First-principles data

r2SCAN+rVV10 gives Rb2Li2ThS4 (C2/m, #12) a volume of the conventional unit cell (18 atoms) of 453.2 Å³ and a volume per atom of 25.18 Å³.